First-principles data

When Pb2Hf3 in P4/mbm, tetragonal is calculated with DFT-PBEsol, the unit cell volume is 225.9 Å³ and the number of formula units Z is 2.